Calculated properties

r²SCAN run on rhombohedral Ag6SiF12 [R-3] finished: energy above the convex hull = 9 meV atom⁻¹, cohesive energy per atom = 3.53 eV per atom, electronic DOS g(EF) = 0.40 per eV per atom, band value of the electronic specific heat coefficient = 18.1 mJ/(mol K²), crystallographic density Dx = 5.49 g/cm3
r²SCAN run on tetragonal CaMg4Pt2 [P42/mnm] finished: energy above the convex hull = 45 meV atom⁻¹, cohesive energy per atom = 3.58 eV per atom, electronic DOS g(EF) = 0.40 per eV per atom, band value of the electronic specific heat coefficient = 6.58 mJ/(mol K²), crystallographic density Dx = 6.09 g/cm3, heat of formation with spin-orbit effects included = -0.658 eV per atom
r²SCAN+rVV10 run on hexagonal Am3Bi [P63/mmc] finished: energy above the convex hull = 2 meV atom⁻¹, cohesive energy per atom = 3.18 eV per atom, electronic DOS g(EF) = 0.91 per eV per atom, band value of the electronic specific heat coefficient = 8.60 mJ/(mol K²), crystallographic density Dx = 12.9 g/cm3, heat of formation with spin-orbit effects included = -0.522 eV per atom
r²SCAN run on monoclinic Hf4CoPdP2 [Pm] finished: energy above the convex hull = 80 meV atom⁻¹, cohesive energy per atom = 6.08 eV per atom, electronic DOS g(EF) = 0.51 per eV per atom, band value of the electronic specific heat coefficient = 9.60 mJ/(mol K²), crystallographic density Dx = 11.58 g/cm3, heat of formation with spin-orbit effects included = -0.952 eV per atom
r²SCAN run on monoclinic La2In3Si2 [C2/m] finished: energy above the convex hull = 60 meV atom⁻¹, cohesive energy per atom = 4.07 eV per atom, electronic DOS g(EF) = 0.35 per eV per atom, band value of the electronic specific heat coefficient = 5.74 mJ/(mol K²), crystallographic density Dx = 6.47 g/cm3
r²SCAN run on rhombohedral Ti3VS6 [R-3] finished: energy above the convex hull = 0.0 meV atom⁻¹, cohesive energy per atom = 5.21 eV per atom, electronic DOS g(EF) = 0.44 per eV per atom, band value of the electronic specific heat coefficient = 10.4 mJ/(mol K²), crystallographic density Dx = 3.61 g/cm3; vs expt.: V0.3333TiS2 (alloy): Sommerfeld coefficient 50 mJ/(mol K²)
r²SCAN run on rhombohedral Y3Mn3S8 [R-3m] finished: energy above the convex hull = 67 meV atom⁻¹, cohesive energy per atom = 4.97 eV per atom, electronic DOS g(EF) = 0.19 per eV per atom, band value of the electronic specific heat coefficient = 6.2 mJ/(mol K²), crystallographic density Dx = 3.54 g/cm3
r²SCAN run on cubic MgPt12B4 [Im-3] finished: energy above the convex hull = 83 meV atom⁻¹, cohesive energy per atom = 5.86 eV per atom, electronic DOS g(EF) = 0.42 per eV per atom, band value of the electronic specific heat coefficient = 17.0 mJ/(mol K²), crystallographic density Dx = 16.71 g/cm3, heat of formation with spin-orbit effects included = -0.252 eV per atom